Computed values

* CoNi₄Pd₃ (space group I4/mmm): rVV10 total magnetic moment 5.66 μB/formula unit
* CsLiS₂Zn (space group I4̄m2): r²SCAN+rVV10 total spin moment per formula unit 0.00 μB
* BaTeO2F4 (space group P1): r2SCAN total magnetic moment 0.00 μB per formula unit
* FeCl₂ (ferrous chloride) (space group Fm3̄m): PBE (remark: not the ground state) total spin moment 4.00 μB/formula unit
* HgP₂ (space group Pna2₁): r²SCAN+rVV10 magnetic moment 0.00 μB per formula unit
* CrCo2Al (space group Fm-3m): PBE magnetic moment per formula unit 3.00 μB
* Au₂BaO₂ (space group I4₁/amd): r2SCAN magnetic moment 0.00 μB/formula unit
* CaFe₂Si₂ (space group Fmmm): PBEsol+U+SOC (remark: another spin order may be lower) total magnetic moment 1.33 μB per formula unit
* AsMnNY (space group Pmmn): r2SCAN total magnetic moment per formula unit 0.00 Bohr magnetons
* F₂HNa₂Rb (space group I4̄m2): r2SCAN net moment 0.00 μB/formula unit
* BaMnRuP2 (space group I-4m2): WC total magnetic moment 1.62 μB per formula unit
* Cl₂InTl (space group P2₁/m): r²SCAN+rVV10 magnetic moment per formula unit 0.00 μB
* Co₂CrLiO₄ (space group Cmmm): r²SCAN+U magnetic moment 3.00 μB/formula unit
* Hf₃N₈Nd₅ (space group R3̄m): r2SCAN (remark: 4f moments left out) magnetic moment per formula unit 0.00 μB
* SSr₃Te₂ (space group P3̄m1): r²SCAN+rVV10 total magnetic moment 0.00 μB/formula unit
* Al₂Pt₅Y (space group I4/mmm): r2SCAN total spin moment per formula unit 0.00 μB
* Pt3V2Se8 (space group Pbam): r2SCAN total spin moment 0.00 μB per formula unit
* Ca₃MgTe₄ (space group Cmmm): HSE06 magnetic moment 0.00 μB/formula unit
* BGaO₆Sc₂ (space group C2/m): PBEsol total spin moment 0.00 μB per formula unit
* Sc3GaN2 (space group P63/mmc): r²SCANh total magnetic moment per formula unit 0.00 μB
* Cu2Mg(PO4)2 (space group P-1): r²SCAN+U magnetic moment 0.00 μB per formula unit
* La2O(CO3)2 (space group P42/m): r²SCAN+rVV10 magnetic moment per formula unit 0.00 μB
* CrMnRbS₂ (space group I4̄m2): r2SCAN magnetic moment per formula unit 10.0 μB
* O₄Sc₇Y (space group R3m): PBEsol magnetic moment 0.00 μB per formula unit
* EuHfS₃ (space group Pnma): HSE06 (remark: other calculations of this phase find no net moment) net moment per formula unit 7.0 μB
* GeN₆Ti₂W (space group P2₁/m): r2SCAN magnetic moment 0.00 μB/formula unit
* Co₂Mn₄NiPd (space group Amm2): HSE06 (remark: doubtful: the cells may differ in a second way, such as a distortion that only some of them made, so their differences needn't come from the stated change; another spin order may be lower) net moment per formula unit 18.93 μB
* CuInMg₂Te₄ (space group I4̄2m): r2SCAN total spin moment per formula unit 0.00 μB
* Al₄Co₈Nb₃Ti (space group Pm3̄m): PBEsol (remark: another spin order may be lower) net moment per formula unit 6.97 μB
* Ni8N (space group Fm-3m): r²SCAN+SOC total spin moment 3.52 μB per formula unit
* pyrochlore Lu₂O₇V₂: HSE06 net magnetic moment 2.00 μB per formula unit
* CaMn₂P₂ (space group P3̄m1): PBEsol (remark: other calculations of this phase find no net moment) total magnetic moment 3.32 μB per formula unit